Computed values

DFT (r2SCAN) predicts that TbMnC2 (space group Amm2) has a volume per atom of 12.8 A^3/atom.
DFT (r2SCAN) predicts that BaNi2P4 (space group #139) has a Fermi velocity (RMS average) of 4.90 10⁵ m/s.
DFT (r2SCAN) predicts that Mg3Ti5C2O4 (space group #156) has a magnetic moment of 0.00 μB/atom.
DFT (r2SCAN) gives LiMgGaH6 (space group #102) a magnetic moment of 0.00 μB/atom.
PBEsol, on the structure from rev-vdW-DF2 predicts that Ge2ICl7 (space group Cm) has a clamped-ion dielectric permittivity within GGA-PBEsol of 2.92.
r2SCAN+U gives MnSbF8 (space group #5) a calculated density of 4.13 g cm⁻³ and an energy relative to the most stable decomposition products of 41 meV per atom.
DFT (r2SCAN) gives Sc6NpO12 (space group #148) a calculated density of 5.17 g cm⁻³, an energy relative to the most stable decomposition products of -1 meV per atom and a cohesive energy of 6.99 eV per atom.
DFT-PBEsol gives ordered Ta0.5Nb0.5W (space group #47) (remark: without LO-TO splitting) an ω_max(Γ) of 255 cm⁻¹.
r2SCAN+rVV10 predicts that CsSCN (caesium thiocyanate) (space group #62) has a calculated density of 3.12 g cm⁻³, an energy relative to the most stable decomposition products of 9 meV per atom and a cohesive energy of 4.67 eV per atom. As measured, it has a density of 2.98 g/cm³ (orthorhombic).
DFT (r2SCAN) predicts that Pd3Cd4Ga (space group I4/mcm) has a magnetic moment of 0.00 μB/atom.
DFT (r2SCAN) predicts that MnCr2O6 (space group #136) has a volume per atom of 9.3 A^3/atom.
DFT-PBEsol gives TaPd2 (space group Immm) a density of states N(E) averaged over approximately E_F ± 0.2 eV of 0.584 states/eV per atom, a mean magnitude of the group velocity on the Fermi surface of 5.293 10⁵ m/s, a G_H of 86.80 GPa, a Young's modulus E in the Hill approximation of 231.8 GPa, a Poisson's ratio from the Hill-averaged bulk and shear moduli of 0.335 and a longitudinal sound speed in the polycrystalline material of 4.948 km s⁻¹.